Simulation summary

| compound | space group | functional | result |
|---|---|---|---|
| CdZn2HgSeTe3 | Cm, #8 | Stillinger-Weber (force field) | unit-cell volume 471.2 Å³; number of formula units Z 2 |
| K3MgZnBiO6 | C2 | PET-OMat-S (machine-learned potential) | cell volume V 343.1 Å³; number of formula units Z 2 |